Task: estimate the r2SCAN meta-GGA result for the (10-11) facet of Ag2MgY4Zn in R-3m (Mg-terminated, with Y beneath).
Answer: work function Φ 3.1 eV

Q: What does r²SCAN+U give for AlCr2VO6 in R3?
A: The heat capacity per unit mass at constant volume and 298 K is 0.626 J/(g K).

Q: What does r²SCANh give for CdHg4SeTe4 in Imm2 ((001) biaxial strain, ε∥ = -3%, ε⊥ = 0)?
A: The theoretical smallest valence-to-conduction band gap at the same k-point is 0.263 eV, the strain energy per atom is 19.15 meV/atom and the average in-plane normal stress (+ tensile, − compressive) is -3.242 GPa.

Task: estimate the r²SCAN+U result for CaFe2KNa2O12P3 in C2/c.
Answer: incompressibility 92 GPa

Q: What does r2SCAN meta-GGA give for InGeF7 in P21 (remark: signs depend on the cell's orientation)?
A: The r61^ion is -0.35 pm/V, the r32^ion is 0.23 pm/V, the r41^ion is -0.07 pm/V, the r12^ion is 0.15 pm/V, the r63^ion is 0.12 pm/V and the r52^ion is 0.02 pm/V.

Task: estimate the r2SCAN meta-GGA result for Mg2PbSe4Zn in Pm (remark: without LO-TO splitting).
Answer: ω_max(Γ) 288 cm^-1

Task: estimate the r²SCAN+rVV10 result for the (10-12) facet of CrO6PrTe in P-31c (remark: 4f levels left out).
Answer: depth of the conduction band minimum below the vacuum level in semilocal DFT 3.41 eV and surface ionisation energy I at the semilocal level 6.08 eV

Task: estimate the r2SCAN meta-GGA result for Tm2O3 in C2/m.
Answer: mean Bader charge on thulium atoms 2.16 e and mean Bader charge on oxygen atoms -1.44 e

Task: estimate the r²SCAN with HSE06 band edges result for interstitial Si in 2H-SiC in P63mc.
Answer: no-phonon line energy for hole trapping by the defect in charge state 0 2.16 eV, relaxation energy for hole capture in charge state 0 0.70 eV, emission maximum assuming radiative hole capture by a center of charge 0 1.46 eV and PL FWHM (300 K, hole capture, initial charge 0) 0.52 eV

Task: estimate the r2SCAN meta-GGA result for Na3NbO4 in C2/m (300 K).
Answer: lattice thermal conductivity 2.0 W/m·K, phonon thermal conductivity of the isotopically pure crystal 2.0 W/m·K, lattice thermal conductivity at a crystallite size of 100 nm 1.7 W/m·K, phonon thermal diffusivity 0.72 mm²/s, constant-volume heat capacity 2.75 MJ/(m³ K) and anharmonic phonon linewidth as a percentage of phonon frequency (weighted by heat capacity) 3.5

Task: estimate the HSE06 hybrid DFT result for the (001) surface of Cs2TlBr5 in Pnma (ending in CsBr3 over Tl, from the bulk band edges).
Answer: E_vac − E_VBM 6.7 eV

Q: What does r²SCAN+rVV10 give for InSSb in Cm?
A: The convex hull distance ΔE_hull is 70 meV/atom, the cohesive energy of the solid is 3.26 eV per atom, the ρ_calc is 5.36 g/cc and the SOC-corrected formation energy is -0.419 eV per atom.

Q: What does r2SCAN meta-GGA give for the (101) facet of S7Y5 in C2/m (S-terminated, with S, S and Y beneath)?
A: The mean in-plane tensile surface stress is 1.1 N/m.

Q: What does r²SCAN+rVV10 give for AsInSe in P-1?
A: The incompressibility is 31 GPa.

Task: estimate the r²SCAN+U result for NiO4RbV in R-3.
Answer: convex hull distance ΔE_hull 0.0 meV/atom and ρ_calc 3.93 g/cc

Q: What does r²SCAN+rVV10 give for AgSbTe in C2/m?
A: The N_4d(EF) of Ag in states/(eV·Ag atom) is 0.067, the N_5s(EF) of Sb in states/(eV·Sb atom) is 0.048, the N_5p(EF) of Sb in states/(eV·Sb atom) is 0.45, the N_5s(EF) of Te in states/(eV·Te atom) is 0.016 and the N_5p(EF) of Te in states/(eV·Te atom) is 0.35.